Q: What does DFT-r2SCAN give for IrPd$_2$Te$_2$ [Ibam]?
A: The E$_{hull}$ is 75 meV/atom, the cohesive energy (E$_{coh}$) is 4.23 eV/atom, the Fermi-level density of states is 0.29 per eV per atom, the bare electronic specific heat coefficient γ is 3.45 mJ/(mol K²), the calculated density is 11.15 g/cm³ and the ΔH$_f$ (incl. SOC) is -0.238 eV/atom.

Task: estimate the r2SCAN+rVV10, harmonic, at constant volume result for As$_2$Te$_2$Se [R$\bar{3}$m] (remark: relaxed again to a volume 8% larger than its try's).
Answer: C$_V$(298 K) from r2SCAN harmonic phonons 121.5 J/(mol K)

Q: What does DFT-r2SCAN give for AlYb$_2$Ge$_3$ [Pnma]?
A: The E$_{hull}$ is 0.0 meV/atom, the cohesive energy (E$_{coh}$) is 3.86 eV/atom, the Fermi-level density of states is 0.73 per eV per atom, the bare electronic specific heat coefficient γ is 10.32 mJ/(mol K²), the calculated density is 7.65 g/cm³ and the ΔH$_f$ (incl. SOC) is -0.656 eV/atom.

Q: What does r2SCAN+rVV10 give for Na2TlCeSe4 [P2/m]?
A: The E$_{hull}$ is 46 meV/atom, the cohesive energy (E$_{coh}$) is 3.77 eV/atom, the Fermi-level density of states is 0.72 per eV per atom, the bare electronic specific heat coefficient γ is 13.52 mJ/(mol K²), the calculated density is 5.61 g/cm³ and the ΔH$_f$ (incl. SOC) is -1.286 eV/atom.